HSE06 predicts that MnAlSn (space group I4mm) has a wavenumber of the lowest-lying optical phonon at the Brillouin zone centre (negative if imaginary) of 168.7 1/cm.

r2SCAN with spin–orbit coupling predicts that Ba$_3$As$_2$P (space group P$\bar{6}$2m) (remark: The undoped crystal's own electrons and holes change the coefficient by 10 μV/K or more up to 10¹⁸ per cm³ at 600 K and up to 10²⁰ at 900 K, and the second set's often at heavier doping and lower temperature too. Those values, of which some even have their sign reversed, hang on the gap, and on giving electrons and holes the same relaxation time. r2SCAN usually makes a gap too narrow. HSE06 gives these bands a gap of 0.91 eV) has an intrinsic Seebeck coefficient at 300 K with DOS scattering of -880 μV K⁻¹, an intrinsic Seebeck coefficient at 600 K with DOS scattering of -516 μV K⁻¹ and an intrinsic Seebeck coefficient at 900 K with DOS scattering of -349 μV K⁻¹.

r2SCAN+U gives CsCrF4 (space group P-62m) a cesium 5p occupation number per atom of 6.0, an occupied Cs 5p band center relative to the valence band maximum of -6.10 eV, a chromium 3d occupation number per atom of 3.9, an occupied Cr 3d band center relative to the valence band maximum of -2.14 eV, a fluorine 2p occupation number per atom of 5.7 and an occupied F 2p band center relative to the valence band maximum of -3.55 eV.

r2SCAN+rVV10 predicts that CaPbCdF$_6$ (space group P$\bar{3}$m1) has a rigidity modulus of 30 GPa and a Young modulus of 82 GPa.

r2SCAN+rVV10 predicts that the Ag$_2$Ga$_2$Te$_3$S (11$\bar{1}$) surface (space group C2) has a surface energy per unit area of 0.4 J m-2.

r2SCAN gives Ta$_2$NbC$_3$ (space group Immm) a plasma frequency of 7.41 eV, a root mean square (RMS) electron velocity on the Fermi surface of 8.96 ×10⁵ m/s, a resistivity–mean free path product (ρλ) of 8.18 ×10⁻¹⁶ Ω m², a lowest free-carrier plasma energy of 6.92 eV, a largest intraband plasma frequency of 8.05 eV and a ρλ product along the best axis of 7.00 ×10⁻¹⁶ Ω m².

HSE06 gives MoRu (space group Pmma) a volume of 14 Å³/atom.

r2SCAN gives PdAg2Au3 (space group Fddd) a plasma frequency of 6.51 eV, a root mean square (RMS) electron velocity on the Fermi surface of 10.1 ×10⁵ m/s, a resistivity–mean free path product (ρλ) of 12.1 ×10⁻¹⁶ Ω m², a lowest free-carrier plasma energy of 6.11 eV, a largest intraband plasma frequency of 7.00 eV and a ρλ product along the best axis of 10.8 ×10⁻¹⁶ Ω m².

r2SCAN predicts that WNi$_6$Ag (space group P4/mmm) has a volume of 12 Å³/atom.

r2SCAN+rVV10 gives NiCO$_3$·5H$_2$O (space group P$\bar{1}$) a magnetic moment of 0.0 Bohr magnetons per atom.

r2SCAN predicts that Ag$_5$MgSbO$_6$ (space group P$\bar{3}$1c) (temp. 300 K) has a cutoff frequency for 50% of the phonon heat transport in 100 nm grains of 67 1/cm and a cutoff frequency for 90% of the phonon heat transport in 100 nm grains of 320 1/cm.

r2SCAN predicts that RbIrIO$_6$ (space group P312) has an enthalpy of formation of -0.8 eV atom⁻¹.

r2SCAN+rVV10 predicts that the InNbO$_4$ (110)/InAs (110) interface has a work of separation of 0.62 J m-2, a shortest interatomic distance across the interface of 2.06 Å and an interfacial dipole energy of 0.16 eV.

HSE06 gives LuBiO$_3$ (space group R3c) a calculated energy band gap of 4.4 eV.

r2SCAN+U gives RbUBr$_4$ (space group C2/c) a m(U) of 2.71 μB.

r2SCAN+rVV10 gives C$_{14}$H$_{17}$FN$_2$O$_2$S (space group P2$_1$) an electron effective mass for density of states calculations of 6.5 m_e, a conduction band effective density of states N$_c$ at 300 K of 4.1e+20 cm^-3, an energy of the next conduction band above the lowest one of 0.00 eV, a m$_h$ of 11 m_e, a density of states effective mass of holes of 7.7 m_e and an effective valence band density of states (300 K) of 5.3e+20 cm^-3.

r2SCAN gives EuNiIO6 (space group P312) an optical absorption per unit volume of a small spherical particle in water between 400 and 700 nm of 1.8 μm²/μm³ and an optical absorption per unit volume of a small spherical particle in water between 700 and 1350 nm of 1.6 μm²/μm³.

r2SCAN gives BaCu$_2$SiS$_4$ (space group I222) (remark: signs depend on the cell's orientation) a second harmonic generation (SHG) coefficient d$_{14}$ of 11.1 pm/V.

HSE06 predicts that In$_2$Te$_5$ (space group I4/m) (biaxial ε$_∥$ = -3%, (001) plane) has a wavenumber of the lowest-lying optical phonon at the Brillouin zone centre (negative if imaginary) of 44.57 1/cm.

r2SCAN+U gives CeCrZrO$_6$ (space group P4$_2$nm) a magnetic ordering (Curie) temperature of 21 K, a mean-field estimate of the ordering temperature of 27 K, a Weiss temperature of 27 K, an energy span of the magnon dispersion of 10 meV, a spin stiffness D of 34 meV Å² and an exchange stiffness constant of 0.24 pJ/m.

rev-vdW-DF2 gives Cd$_6$Zn$_6$S$_9$TeSe$_2$ (space group P31m) (remark: doubtful: it includes the strain energy of another functional's geometry) an enthalpy of formation of -0.7 eV atom⁻¹.

PBEsol gives AuAgCl$_6$ (space group P312) a wavenumber of the lowest-lying optical phonon at the Brillouin zone centre (negative if imaginary) of 38.70 1/cm.

HSE06 with spin–orbit coupling predicts that n-type conduction in La$_3$SiN$_4$F (space group Pnma) has a S at carrier concentration 1e+18 cm⁻³ and T = 600 K of -604 μV K⁻¹, a S at carrier concentration 1e+19 cm⁻³ and T = 600 K of -407 μV K⁻¹, a S at carrier concentration 1e+20 cm⁻³ and T = 600 K of -219 μV K⁻¹ and a S at carrier concentration 1e+21 cm⁻³ and T = 600 K of -67 μV K⁻¹.

r2SCAN predicts that Pd4Pt4Cu (space group I4/mmm) has a mean Bader effective charge Q$_B$ of Pd of 0.06 e, a mean Bader effective charge Q$_B$ of Pt of -0.17 e and a mean Bader effective charge Q$_B$ of Cu of 0.44 e.